Cu3Ni (#166) | EAM (force field) | cell volume V (hexagonal axes, 12 atoms): 139.8 Å³